{"compound": "intermetallic Ru2GaAl", "space_group": "P4/mmm, no. 123", "method": "DFT (PBEsol)", "volume of the conventional unit cell [Å³]": 53.09, "number of atoms in the cell": 4}
{"compound": "Sc4NiAl3", "space_group": "P4/mmm", "method": "r2SCAN meta-GGA", "volume of the conventional unit cell [Å³]": 146.3, "number of formula units Z": 1, "volume per atom [Å³]": 18.29}